First-principles data

formula  symmetry  functional  average volume per atom [Å³/atom]
Ba2FeRuO6  Fm-3m  r²SCAN+U  13
LuZr4Tl3  I4/mcm  r2SCAN meta-GGA  24